Ga2AlBSb4 (P3m1), +2% biaxial strain in the (0001) plane
functional: r2SCAN meta-GGA
minimum optical phonon frequency ω_min at the Γ point (imaginary modes negative): 40.80 1/cm

Ca2MgBi2 (Cmc2_1)
functional: r2SCAN+rVV10 and r2SCAN
wavenumber ν̃ of the most intense IR line: 142 1/cm
intensity of the strongest IR band: 380 km/mol
infrared intensity sum: 1372 km/mol
wavenumber of the highest-lying longitudinal polar phonon: 263 1/cm

Cs3Pr2TmS6 (C2/m)
functional: r2SCAN+rVV10
energy separation ΔE to the next valence band: 0.00 eV

CuAu-I-type Ga2SbAs, (112) slab, Ga2SbAs-terminated, with Ga2SbAs beneath, from the bulk band edges
functional: r2SCAN+rVV10
surface EA: 4.45 eV

WMoO4 (C2/m), point defect Sb_Mo, 1 in 6
functional: DFT (PBEsol)
density of states within about 0.4 eV of the Fermi energy: 0.336 states/eV per atom

Ba2ScO3F (I4mm)
functional: r2SCAN meta-GGA
high-frequency dielectric constant: 3.67
ε_ion: 14.3
index of refraction: 1.92
Δn: 0.041
reflectivity below the band gap: 0.099
high-frequency polarizability α∞: 13.1 Å³ per formula unit

Hf2SnS6 (P-3m1)
functional: r2SCAN+rVV10
minimum optical phonon frequency ω_min at the Γ point (imaginary modes negative): 19.76 1/cm

C10H6O4N4 (Fmmm)
functional: r2SCAN+rVV10
E_hull: 213 meV atom⁻¹
cohesive energy (E_coh): 5.38 eV per atom
ρ: 1.83 g/cc